Simulation summary

NpSe₂I₁₂ (R3̄m) | r2SCAN+rVV10 | unit-cell volume (hexagonal axes, Z = 3) 2264 Å³
3C-SiC (F-43m) | PBEsol | unit cell volume 82.83 Å³ | number of formula units Z 4
KNaAg₂(CO₃)₂ (Cm) | PBEsol | unit cell volume 328.3 Å³ | number of atoms in the cell 24
Magnus' green salt (Pt(NH₃)₂Cl₂) | r2SCAN+rVV10 | cell volume V (44 atoms) 506.4 Å³ | volume per atom 11.51 Å³
Sr₂ZrTiO₆ (P4/mmm) | PBEsol | unit-cell volume (10 atoms) 129.2 Å³ | volume per atom 12.92 Å³
half-Heusler MgCuSb | r2SCAN | unit cell volume (Z = 4) 236.3 Å³ | volume per atom 19.69 Å³
WTlOBr₄ (C2/m) | rVV10 | volume of the conventional unit cell 371.6 Å³ | number of formula units Z 2 | volume per atom 26.54 Å³
AlPSnS (P3m1) | r2SCAN+D3(BJ) | unit-cell volume (Z = 1) 97.34 Å³
ScHfFe₄ (F4̄3m) | PET-OMat-S (machine-learned potential) | unit-cell volume (24 atoms) 337.6 Å³
Sr3Sc2O7 (I4/mmm) | MACE-MPA-0 (machine-learned potential) | volume of the unit cell (24 atoms) 356.0 Å³
Zr₃SeS (Cmcm) | r2SCAN | volume of the conventional unit cell (Z = 4) 420.8 Å³ | volume per atom 21.04 Å³
TaW₂Ge (P4₂/mmc) | r2SCAN | unit cell volume 125.9 Å³ | number of atoms in the cell 8 | volume per atom 15.74 Å³
Cr3OsO6F2 (Immm) | r2SCAN+rVV10 | unit cell volume (24 atoms) 246.5 Å³
InGaPAs (R3m) | PBE | unit cell volume (hexagonal axes) 301.2 Å³ | number of formula units Z 3
YbBr₂ (Pnma) | r2SCAN+rVV10 | unit cell volume (12 atoms) 320.8 Å³
K₂HOCl (P2₁/m) | PBEsol+D3 | unit-cell volume 198.6 Å³ | number of atoms in the cell 10
CuAlS₂ (P3m1) | HSE06 | unit cell volume 75.51 Å³ | number of formula units Z 1
Li₃Cu₃V₂O₈ (Pm) | r2SCAN | volume of the unit cell 175.2 Å³ | number of atoms in the cell 16
CoNi₇Si₈ (P1̄) | r2SCAN | unit-cell volume 379.2 Å³ | number of atoms in the cell 32 | volume per atom 11.85 Å³
Cd₂GeSiO₆ (R3) | PBEsol | volume of the conventional unit cell (hexagonal axes, 30 atoms) 327.3 Å³
InAl₂P₂N (I4̄m2) | PBEsol | conventional cell volume (12 atoms) 211.6 Å³ | volume per atom 17.63 Å³
AgCuSe₆ (C2/m) | rev-vdW-DF2 | cell volume V 388.3 Å³ | number of formula units Z 2
In₈As₇Sb (P4̄m2) | r2SCAN+SOC | cell volume 468.8 Å³ | number of atoms in the cell 16
Sc2Ge3 (Immm) | PET-MAD-S 1.6 (machine-learned potential) | unit cell volume 188.8 Å³ | number of formula units Z 2